Simulation summary

Y3PdZn8 (R3m)
functional: r2SCAN meta-GGA
palladium electric field gradient (Vzz): 2.80 ×10²¹ V/m²
η of the EFG at Pd: 0.00
absolute value of eQV_zz/h at the palladium nucleus: 44.6 MHz
highest Pd NQR frequency: 13.4 MHz

MgZnSe2 (Cm), Al_Mg defect, Wyckoff site 2a, (x, y, z) = (0.25, 0, 0.74), atomic chemical potentials minimizing the defect formation energy
functional: r²SCAN+rVV10 with HSE06 band edges
defect formation energy of the +1 charge state for EF at the valence band edge: -1.88 eV
defect formation energy of the 0 charge state for EF at the valence band edge: 1.08 eV
defect formation energy of the -1 charge state for EF at the valence band edge: 4.60 eV

Ba3SiO2N2 (Pnma), temperature: 300
functional: Boltzmann equation in PET-MAD, on a structure that the potential relaxed and DFT didn't
κC/(κP + κC) at 300 K (phonon BTE, ML potential): 39.41 %
relative contribution of four-phonon processes to the scattering of heat-carrying modes at 300 K, from the Boltzmann transport equation with a machine-learned potential: 17.4 %
phonon mean free path at 50% cumulative lattice thermal conductivity at 300 K (BTE, machine-learning potential): 2.1 nm
κph(300 K) along a from Boltzmann transport with a machine-learned force field: 0.81 W m-1 K-1
κL along b at 300 K (BTE, MLIP): 1.06 W m-1 K-1
lattice thermal conductivity κL in the c direction at 300 K from the phonon BTE with a machine learning interatomic potential: 0.75 W m-1 K-1

ZrNH (F-43m)
functional: PET-OMAD-S (machine-learned potential)
lowest zone-centre optic mode frequency (negative when imaginary): 399.9 cm^-1

Na2LiCeF8 (P2/m)
functional: r2SCAN meta-GGA
valence-band separation Ev1 − Ev2 within the VBM spin channel: 0.00 eV

GaSiS3 (P-31m), temp. 600 K
functional: r²SCAN+rVV10
lattice thermal conductivity along the a axis within a single 100 nm grain: 1.9 W m-1 K-1
phonon thermal conductivity in the b direction inside one 100 nm grain: 1.9 W m-1 K-1
c-axis lattice thermal conductivity of a single 100 nm grain: 0.57 W m-1 K-1

Cs2PbO3 (Cmcm)
functional: r2SCAN meta-GGA
phonon contribution to the Helmholtz free energy (T = 50 K): 35 meV atom⁻¹
phonon contribution to the Helmholtz free energy (T = 100 K): 29 meV atom⁻¹
phonon contribution to the Helmholtz free energy (T = 200 K): 5 meV atom⁻¹
phonon contribution to the Helmholtz free energy (T = 298 K): -30 meV atom⁻¹
phonon contribution to the Helmholtz free energy (T = 600 K): -176 meV atom⁻¹
phonon contribution to the Helmholtz free energy (T = 1000 K): -427 meV atom⁻¹

AgZn2InS4 (I-4)
functional: HSE06 with spin-orbit coupling
difference between the direct and fundamental band gaps (HSE06+SOC): 0.00 eV
SOC-induced band gap narrowing (HSE06): 0.01 eV

PtGeSe (Pca21)
functional: r2SCAN meta-GGA
maximum longitudinal piezoelectric modulus e: 0.26 C/m²
longitudinal d_max: 1.8 pC/N
maximum shear piezoelectric coefficient d: 3.4 pC/N
magnitude of the hydrostatic piezoelectric strain constant: 0.4 pC/N
max. longitudinal piezo voltage constant g: 8.2 mV m/N
highest thickness coupling coefficient k_t²: 0.1 %

iron digermanide (Fm-3m)
functional: r2SCAN meta-GGA
interband ε2 at 3 eV: 22
interband ε2 at 5 eV: 12

R-3m RbErO2(0001) on Imma Ca3GeO(110)
functional: r²SCAN+rVV10
interfacial work of separation: 0.20 J/m2
minimum distance across the interface d_min: 3.83 angstrom
interfacial dipole: -1.31 eV

Sn15VTe16 (310) surface (Im-3m)
functional: r²SCAN+rVV10
E_surf: 0.38 J/m2